Compound & Symmetry & System & Theory & Remark & Unpaired electrons (charge +4) & Unpaired electrons (charge +1) & Unpaired electrons (charge 0) & Unpaired electrons (charge -1) & Unpaired electrons (charge -2) \\
\hline
Sr2ZnWO6 & P21/c & W on Zn's site & r²SCAN with HSE06 band edges & further charges may be stable; The perfect crystal gains by a distortion that a defect or a carrier set off in another calculation, so it is probably unstable at 0 K, and these numbers are for the undistorted form & 0.00 & 3 & 2 & 1 & 0.00 \\